Calculated properties

According to GGA-PBE, TiGeSi [F222] has a cell volume of 363.5 Å³ and a number of atoms in the cell of 24.